1. ordered Mg0.5Cd0.5SiAs2 in I-4: HSE06 unit cell volume 378.7 Å³, number of atoms in the cell 16
2. Ce2LaO3 in P-3m1: SevenNet-0 (machine-learned potential) unit cell volume 96.54 Å³, number of atoms in the cell 6
3. Ta2WGe2 in P4/mbm: SOGGA unit cell volume (Z = 2) 157.5 Å³
4. Sc5AlN6 in C2/m: PET-OMat-S (machine-learned potential) unit cell volume 265.8 Å³, number of atoms in the cell 24
5. Ta4Nb2V in P21/m: PBEsol unit cell volume 237.4 Å³, number of formula units Z 2
6. Ni2PtN in Cmcm: PBEsol unit cell volume 172.6 Å³, number of formula units Z 4
7. CrTa3N6 in P-1: r2SCAN unit cell volume (Z = 8) 960.8 Å³
8. ZrNb2C2 in R-3m: PBEsol unit cell volume (hexagonal axes, 15 atoms) 200.7 Å³, volume per atom 13.38 Å³
9. ZrCo6Si4Ge2 in P3m1: PET-OMat-S (machine-learned potential) unit cell volume 161.8 Å³, number of formula units Z 1, volume per atom 12.44 Å³
10. Bi2CuO4 in P4/ncc: HISS (remark: not the ground state) unit cell volume (Z = 4) 421.7 Å³
11. ordered SnWSe2.5Te1.5 in P3m1: rev-vdW-DF2 unit cell volume (12 atoms) 299.7 Å³
12. HfTi2O6 in I4/mmm: MACE-MPA-0+D3(BJ) (machine-learned potential) unit cell volume 175.0 Å³, number of atoms in the cell 18
13. ZrSPo in Pnma: r2SCAN+rVV10 unit cell volume (12 atoms) 340.8 Å³
14. Ba2CaAg6 in P6/mmm: r2SCAN unit cell volume 249.8 Å³, number of formula units Z 1, volume per atom 27.75 Å³
15. WAg12 in Im-3: SevenNet-l3i5 (machine-learned potential) unit cell volume (Z = 2) 493.5 Å³, volume per atom 18.98 Å³
16. Ag8Pb in I4/mmm: PBEsol unit cell volume (18 atoms) 319.9 Å³